DFT results

- Zn2Al3 (P-3m1): PBEsol unit cell volume (Z = 1) 86.29 Å³, volume per atom 17.26 Å³